| formula | symmetry | theory | result |
|---|---|---|---|
| SrPtP$_6$ | C2/m | r2SCAN | unit cell volume 348.2 Å³; number of atoms in the cell 16 |
| Cd$_2$Si$_2$Bi$_3$Sb | C2 | r2SCAN | unit cell volume 523.8 Å³; number of atoms in the cell 16 |
| Y$_2$Sc$_2$AlN$_5$ | R3m | PBE | unit cell volume (hexagonal axes) 365.6 Å³; number of formula units Z 3 |
| Cs$_2$CaCdP$_2$ | P$\bar{4}$m2 | PET-OMAD-S (machine-learned potential) | unit cell volume (Z = 1) 181.9 Å³ |
| SrLaCu$_4$ | F$\bar{4}$3m | PBEsol | unit cell volume 435.1 Å³; number of atoms in the cell 24; volume per atom 18.13 Å³ |
| Hf4Ag3PdCu4 | I4mm | HSE06 | unit cell volume 401.5 Å³; number of formula units Z 2 |
| TiWAl$_4$ | F222 | PET-OMat-S (machine-learned potential) | unit cell volume 381.5 Å³; number of atoms in the cell 24 |
| CaRu$_2$Ge$_2$ | I4/mmm | r2SCAN | unit cell volume 180.5 Å³; number of atoms in the cell 10 |
| GaAg3 | P63/mmc | vdW-DF2 | unit cell volume 162.5 Å³; number of formula units Z 2 |
| hexagonal NbB$_2$ | - | PBEsol | unit cell volume (Z = 1) 27.28 Å³ |
| TiSiGe | Pm | SG4 | unit cell volume 88.46 Å³; number of formula units Z 2 |
| Na$_2$AuAs | Cmcm | r2SCAN | unit cell volume (Z = 4) 359.3 Å³ |
| Ti$_8$CN$_3$ | P2/m | r2SCAN | unit cell volume (12 atoms) 150.3 Å³ |
| TaRu$_2$Al | P4/mmm | LAK | unit cell volume 60.21 Å³; number of atoms in the cell 4 |
| TlSnF$_3$ | R$\bar{3}$ | r2SCAN+rVV10 | unit cell volume (hexagonal axes) 587.7 Å³; number of atoms in the cell 30 |
| Pb$_2$HgSn$_2$S$_5$ | R$\bar{3}$m | HSE06 | unit cell volume (hexagonal axes) 735.8 Å³; number of atoms in the cell 30 |
| M'-HoTaO$_4$ | - | r2SCAN | unit cell volume 145.0 Å³; number of atoms in the cell 12 |
| ScHgZnAl | F$\bar{4}$3m | r2SCAN | unit cell volume (16 atoms) 290.0 Å³ |
| BaPbZr$_2$O$_6$ | I4mm | PBEsol | unit cell volume (20 atoms) 291.3 Å³; volume per atom 14.57 Å³ |
| CoCu5Al | R3m | PBEsol | unit cell volume (hexagonal axes) 245.4 Å³; number of formula units Z 3 |
| Sr3CaZr4O12 | P-42m | rigid-ion Morse (force field) | unit cell volume (20 atoms) 278.3 Å³; volume per atom 13.91 Å³ |
| Ni$_3$In$_2$Se$_2$ | R$\bar{3}$m | HSE06 | unit cell volume (hexagonal axes) 361.3 Å³; number of formula units Z 3; volume per atom 17.21 Å³ |
| Cu3Au-type TaIr$_3$ | - | PBEsol | unit cell volume (4 atoms) 58.55 Å³ |
| BaHgPb | C2/m | SevenNet-0 (machine-learned potential) | unit cell volume 418.6 Å³; number of atoms in the cell 12 |